Calculated properties

Formula & Case & Theory & Migration barrier in all three directions [eV] \\
\hline
H-type La₂O₇Si₂ & La vacancy hopping, ion charge: 3, path: the easiest that leads in all three directions & r2SCAN on a learned potential's paths & 3.52 \\